Compound, Space group, Theory, Energy below which phonons contribute half of the electrical resistivity at 77 K [meV]
Pt5MgP, No. 123, PBEsol+SOC, 12